Measured properties

- NdCrO3 (Pnma, for Cr, 4.2 K): ordered moment (measured) 2.55 μB
- La0.992Mn0.992O3 (Pnma, orthorhombic perovskite, total of ferromagnetic and antiferromagnetic components, for Mn): ordered moment (measured) 2.92 μB
- Ni3.035Al0.965 (Pm-3m, Cu3Au type, average Ni moment, in 10 kOe field, for Ni, 4.2 K): ordered moment (measured) 0.125 μB